Task: estimate the PBEsol result for InNb2NCl2 (P-3m1).
Answer: conventional cell volume 234.1 Å³ and number of formula units Z 2

Q: What does PBEsol give for SbNO (P2_1/c, no. 14)?
A: The conventional cell volume is 142.6 Å³, the number of atoms in the cell is 12 and the volume per atom is 11.88 Å³.

Q: What does PBEsol give for intermetallic W4Cr (R-3m, no. 166)?
A: The conventional cell volume (hexagonal axes) is 223.8 Å³, the number of atoms in the cell is 15 and the volume per atom is 14.92 Å³.

Task: estimate the r2SCAN result for intermetallic Li2IrGa (F-43m, no. 216).
Answer: conventional cell volume (16 atoms) 209.4 Å³

Task: estimate the OFR2 result for intermetallic Mg6AuGa (I4/mmm, no. 139).
Answer: conventional cell volume (Z = 2) 311.3 Å³

Task: estimate the r2SCAN result for HoPtGe (Pnma).
Answer: conventional cell volume (12 atoms) 229.0 Å³

Task: estimate the PBEsol result for Ti2WCo3AlGe2 (Pm, no. 6).
Answer: conventional cell volume 119.4 Å³ and number of formula units Z 1

Q: What does PBE give for LiCr(CN2)2 (C2/c, no. 15)?
A: The conventional cell volume (Z = 4) is 331.5 Å³.

Q: What does PBEsol give for intermetallic Be12Co (I4/mmm, no. 139)?
A: The conventional cell volume is 206.7 Å³ and the number of formula units Z is 2.

Task: estimate the r²SCAN+rVV10 result for Na2N2F (R-3m).
Answer: conventional cell volume (hexagonal axes, Z = 3) 188.8 Å³

Q: What does HSE06 give for ordered Mn3Si0.75Ge0.25 (Pm-3m, no. 221) (remark: doubtful: the run may have ended in a false, metastable or unconverged electronic or spin state)?
A: The conventional cell volume (16 atoms) is 176.0 Å³ and the volume per atom is 11.00 Å³.

Task: estimate the rigid-ion Morse (force field) result for TiSi2O6 (Cc, no. 9) (remark: doubtful: it relaxed to a cell whose proportions differ from the given one's by over 8%).
Answer: conventional cell volume (Z = 4) 487.9 Å³